First-principles data

crystal, symmetry, system, method, remark, result
MgCsH2F, P4/mmm, -, r2SCAN, without LO-TO splitting, maximum zone-center phonon frequency (no LO-TO splitting) 887 cm⁻¹
RaZnAsF, P4/nmm, at 300 K, r2SCAN, -, 50% quantile of the κ_L-weighted phonon frequency distribution 44 cm⁻¹; 90% quantile of the κ_L-weighted phonon frequency distribution 105 cm⁻¹
ordered Pd2Si0.5Ge0.5, Imma, -, vdW-DF3-opt2, -, density of states within about 0.4 eV of the Fermi energy 0.208 states/eV per atom
AgCN, R3m, -, r2SCAN+rVV10 and r2SCAN, -, mean LO phonon frequency ω_LO 21 meV
GaPd3Y4, Pmm2, -, r2SCAN, -, Fermi-level DOS projected onto Y 4d orbitals (per eV per Y atom) 0.81; Fermi-level DOS projected onto Pd 4d orbitals (per eV per Pd atom) 0.094; Fermi-level DOS projected onto Ga 4s orbitals (per eV per Ga atom) 0.022; Fermi-level DOS projected onto Ga 4p orbitals (per eV per Ga atom) 0.54
Ti2RhPd, P4/mmm, -, r2SCAN, -, Ti 3d orbital occupancy per atom 2.8; occupied Ti 3d band center relative to the Fermi level -2.07 eV; Rh 4d orbital occupancy per atom 8.3; occupied Rh 4d band center relative to the Fermi level -3.06 eV; Pd 4d orbital occupancy per atom 9.2; occupied Pd 4d band center relative to the Fermi level -4.10 eV
Mg6ScY3, P2_1/m, -, r2SCAN, -, Fermi-level DOS projected onto Y 4d orbitals (per eV per Y atom) 1.27; Fermi-level DOS projected onto Sc 3d orbitals (per eV per Sc atom) 1.56
CsAgHfSe3, P21/m, -, r2SCAN+rVV10, -, DOS effective mass m_d* of the conduction band 1.3 m_0; N_C (300 K) 3.7e+19 cm⁻³; gap to the next-higher conduction band 0.22 eV; m_h* 0.73 m_0; effective hole mass for density of states calculations 1.4 m_0; 300 K effective density of valence-band states N_V 4e+19 cm⁻³
NbTi, Cmmm, -, PBEsol, -, ΔH_f 0.1 eV atom⁻¹
Cd2FeRuP4O14, P-1, -, r2SCAN+D4, -, volume 12 Å³/atom
PbSn2Ge3Te6, P1, -, HSE06, -, calculated band gap 0.8 eV
Gd6BiO12, R-3, at 300 K, r2SCAN, -, cubic anharmonicity of the forces at classical thermal amplitudes as a percentage of the harmonic term 18; percentage contribution of four-phonon processes to the scattering of heat-carrying phonons 4; 100 × κ_C/(κ_P + κ_C) 8